First-principles data

At the HSE06+D3(BJ) level, SeO2Cl2 in Fdd2 shows a volume of the conventional unit cell (Z = 8) of 915.1 Å³.

According to DFT (PBEsol), intermetallic BaCaLa2Au in P4/mmm has a unit cell volume of 201.0 Å³ and a number of formula units Z of 1.